First-principles data

We ran r2SCAN on Ca3(SeO3)2Cl2 [C2/m] and found that its calculated density is 3.09 g/cm3, its energy relative to competing phases is 48 meV atom⁻¹ and its cohesive energy Ec is 4.56 eV per atom.
We ran r2SCAN on NaHfIrSn [F-43m] and found that its calculated density is 11.96 g/cm3, its energy relative to competing phases is 180 meV atom⁻¹ and its cohesive energy Ec is 4.93 eV per atom.
We ran r2SCAN+rVV10 on ordered Ba0.5Sr0.5HfO3 [I-42m] and found that its calculated density is 8.03 g/cm3, its energy relative to competing phases is 14 meV atom⁻¹ and its cohesive energy Ec is 7.17 eV per atom.
We ran r2SCAN+rVV10 on K2PdAs2 [Cmcm] and found that its calculated density is 4.05 g/cm3, its energy relative to competing phases is -68 meV atom⁻¹ and its cohesive energy Ec is 3.09 eV per atom.
When SrSnO3 [R-3c] is calculated with r2SCAN, the calculated density is 6.37 g/cm3, the energy relative to competing phases is -35 meV atom⁻¹ and the cohesive energy Ec is 5.19 eV per atom. When SrSnO3 (perovskite, Pnma) is measured, the density is 6.434 g/cm³ (from unit-cell volume).
We ran rev-vdW-DF2 on Hg2CdI6 [C222] and found that its calculated density is 5.77 g/cm3.
We ran r2SCAN+U+rVV10 on W2NCl8 [P-1] and found that its calculated density is 4.12 g/cm3 and its energy relative to competing phases is 40 meV atom⁻¹.
We ran r2SCAN on AlTaO4 [Cmmm] and found that its calculated density is 7.29 g/cm3 and its cohesive energy Ec is 6.97 eV per atom. Experiment gives AlTaO4 (alumotantite, Pbcn) a density of 7.47 g/cm³.
When VRh2Zn [I4/mmm] is calculated with r2SCAN, the calculated density is 10.01 g/cm3, the cohesive energy Ec is 4.74 eV per atom and the DOS at the Fermi level is 0.439 per eV per atom.
When Sr2CeZrO6 [P21/c] is calculated with r2SCAN+U, the calculated density is 5.60 g/cm3 and the energy relative to competing phases is 24 meV atom⁻¹.
When LiMg2NTe [P4/mmm] is calculated with PBE, the calculated density is 4.03 g/cm3, the energy relative to competing phases is 103 meV atom⁻¹ and the cohesive energy Ec is 3.21 eV per atom.
When IrTe2I [Pca2_1] is calculated with r2SCAN+rVV10, the calculated density is 8.67 g/cm3, the energy relative to competing phases is -66 meV atom⁻¹ and the cohesive energy Ec is 3.86 eV per atom.
We ran r2SCAN on MnVS2 [R-3m] and found that its calculated density is 4.23 g/cm3, its energy relative to competing phases is 74 meV atom⁻¹ and its cohesive energy Ec is 4.60 eV per atom.
When vacancy-ordered double perovskite Cs2SnCl6 (biaxial ε∥ = -0.5%, (001) plane) is calculated with r2SCAN, the calculated density is 3.487 g/cm3, the nearest-neighbor distance averaged over all atoms is 2.727 Å, the d_min(Cs–first shell) is 3.683 Å, the distance from cesium to the furthest atom in its first coordination sphere is 3.700 Å and the strain along the (001) plane normal is 0.481 %.
When AgIn2AsTe2 [I-4m2] is calculated with r2SCAN+rVV10, the calculated density is 5.85 g/cm3, the energy relative to competing phases is 12 meV atom⁻¹ and the cohesive energy Ec is 3.08 eV per atom.
We ran r2SCAN+rVV10 on NaLiTe [F-43m] and found that its calculated density is 3.16 g/cm3, its energy relative to competing phases is 70 meV atom⁻¹ and its cohesive energy Ec is 2.85 eV per atom.